DFT results

| crystal | space group | method | lowest optical phonon at Γ (negative if imaginary) by r2SCAN [cm⁻¹] | highest phonon at Γ without the LO shift by r2SCAN [cm⁻¹] | lowest phonon among the waves that double the cell (negative if imaginary) by r2SCAN [cm⁻¹] | most imaginary phonon (negative, or 0 if there is none) by r2SCAN [cm⁻¹] | top of the phonon spectrum by r2SCAN [cm⁻¹] |
|---|---|---|---|---|---|---|---|
| KAg₃S₂ (potassium silver sulfide) | Fd-3m, cubic | r²SCAN+rVV10, harmonic | -22 | 313 | -21 | -22 | 323 |